| crystal | symmetry | method | result |
|---|---|---|---|
| Sr2Ca2Ni3C5 | C2/m | r²SCAN | colour CIELAB (L*) 65; colour CIELAB (a*) -1; colour CIELAB (b*) 2; colour CIELAB (C*) 2 |
| La12Fe6Bi | Im-3 | r²SCAN | electrons per atom (filled shells, La 5d) 2.3; band centre from the Fermi level (filled shells, La 5d) -1.44 eV; electrons per atom (filled shells, La 4f) 0.1; band centre from the Fermi level (filled shells, La 4f) -1.13 eV; electrons per atom (filled shells, Fe 3d) 6.8; band centre from the Fermi level (filled shells, Fe 3d) -2.22 eV |